{"formula": "TiO2-II", "sg": "Pbcn", "xc": "r2SCAN meta-GGA", "formation energy [eV/atom]": -3.32, "observed": "TiO2 (rutile, P42/mnm): formation enthalpy -218 kcal/mol (298 K)"}